Computed values

With r2SCAN+rVV10, we obtain for AcN (Pnma) a unit-cell volume of 168.2 Å³, a number of formula units Z of 4 and a volume per atom of 21.02 Å³. Calculations on Ru3Ag2Cu2 (P-1) with DFT-r2SCAN yield a unit cell volume of 99.23 Å³ and a number of atoms in the cell of 7. With PET-OMat-S (machine-learned potential), we obtain for Ba3NiO4 (R-3c) a unit-cell volume (hexagonal axes) of 922.3 Å³ and a number of formula units Z of 6. Calculations on Ti3Ta2MoB4 (Amm2) with DFT-r2SCAN yield a unit cell volume (20 atoms) of 235.8 Å³. With DFT-r2SCAN, we obtain for Sn4SSeTe2 (P-1) a unit cell volume of 229.9 Å³, a number of formula units Z of 1 and a volume per atom of 28.74 Å³. Calculations on Si7Ge (P-43m) with PET-OMat-S (machine-learned potential) yield a conventional cell volume of 166.1 Å³, a number of formula units Z of 1 and a volume per atom of 20.77 Å³. Calculations on orthorhombic LaRhO3 with r2SCAN+D4 yield a unit cell volume of 248.8 Å³, a number of atoms in the cell of 20 and a volume per atom of 12.44 Å³. Calculations on RbNi6O11 (P31m) with r2SCAN+rVV10 yield a cell volume V of 220.5 Å³ and a number of formula units Z of 1. With DFT-r2SCAN, we obtain for TaFeIrPt (Pmmm) a volume of the unit cell of 58.24 Å³ and a number of formula units Z of 1. Calculations on K6SBr2Cl2 (C2/m) with r2SCAN+rVV10 yield a unit-cell volume (22 atoms) of 803.4 Å³. Calculations on ZrGe2SiO8 (P2/m) with DFT-r2SCAN yield a cell volume (Z = 2) of 237.9 Å³. With DFT-r2SCAN, we obtain for Sr2Co2O5 (P21) a unit cell volume (Z = 2) of 240.8 Å³. With DFT-r2SCAN, we obtain for spinel Mg2GeO4 a volume of the unit cell of 561.1 Å³, a number of atoms in the cell of 56 and a volume per atom of 10.02 Å³. Calculations on Cu5Cl7 (P-1) with DFT-r2SCAN yield a unit cell volume of 248.0 Å³, a number of formula units Z of 1 and a volume per atom of 20.67 Å³. With DFT-r2SCAN, we obtain for Mg4TeS3 (Amm2) a unit-cell volume (16 atoms) of 415.5 Å³. With DFT-HSE06, we obtain for WRe4Al (F-43m) a cell volume V (Z = 4) of 374.4 Å³. With DFT-PBEsol, we obtain for Ga3AlP2Sb2 (P3m1) a volume of the conventional unit cell (8 atoms) of 194.4 Å³ and a volume per atom of 24.30 Å³. Calculations on ScOBr (Pmmn) with r2SCAN+D4 yield a unit cell volume (6 atoms) of 122.2 Å³. Calculations on CsAgSc2S4 (R3m) with DFT-r2SCAN yield a conventional cell volume (hexagonal axes) of 560.9 Å³ and a number of atoms in the cell of 24. With B3LYP, we obtain for rutile TiO2 a cell volume of 63.24 Å³ and a number of atoms in the cell of 6. Calculations on Rh3Zn (Pm-3m) with vdW-DF2 yield a unit-cell volume (Z = 1) of 61.95 Å³. Calculations on Li3U2ZrS6 (C2/m) with DFT-r2SCAN yield a unit cell volume (24 atoms) of 476.9 Å³. Calculations on Rh6Ga5Sn (Cmmm) with DFT-r2SCAN yield a volume of the unit cell (Z = 2) of 339.4 Å³. With r2SCAN+rVV10, we obtain for Tl2SiF6 (Fm-3m) a cell volume (Z = 4) of 578.9 Å³.